First-principles data

- YPt₃Ga₂ [P6/mmm, #191]: r²SCAN formation energy -0.97 eV per atom
- Cs₂MoF₅ [P4/mmm, #123]: HLE17 (remark: not the ground state; doubtful) electron effective mass 0.89 electron masses
- CsCl-type PdCu: r²SCAN rms displacement along one axis at 298 K (Pd) 0.086 Å, rms displacement along one axis at 298 K (Cu) 0.092 Å
- TiRu2P2 [I4/mmm], on the lattice of ScRu2P2: r²SCAN density of states within about 0.2 eV of the Fermi level 0.540 states/eV per atom, Drude plasma energy (mean over directions) 4.183 eV, Drude plasma energy (in the basal plane) 3.692 eV, Drude plasma energy (along c) 5.023 eV, resistivity times mean free path, ρλ (mean over directions) 12.90 10⁻¹⁶ Ω m², resistivity times mean free path, ρλ (in the basal plane) 15.44 10⁻¹⁶ Ω m²
- AgBi2SnSe5 [Cmc21]: r²SCAN+rVV10 elastic constant (C11) 75.1 GPa, elastic constant (C12) 27.5 GPa, elastic constant (C13) 23.4 GPa, elastic constant (C22) 60.8 GPa, elastic constant (C23) 29.7 GPa, elastic constant (C33) 46.1 GPa
- C₄GeSi₇ [P3m1, #156]: HSE calculated band gap 0.00 eV
- Sc₂TiVO₆ [R3, #146]: r²SCAN+U electron effective mass 18.00 electron masses
- Ag₄MgF₇ [C2/m, #12]: HSE calculated band gap 0.00 eV
- Mo3S3SeTe2 [Cm]: HSE06+D3(BJ) calculated band gap 1.16 eV
- CaAs₂ [Pnma, #62]: r²SCAN states at the Fermi level 0.072 per eV per atom
- simple cubic As: PET-OMAD-S (machine-learned potential) bulk modulus 82 GPa; vs measured: As (R-3m): bulk modulus = 59 GPa
- AgNi₂S₄ [Fd3̄m, #227]: r²SCAN interband ε2 (3 eV) 9.6, interband ε2 (5 eV) 3.3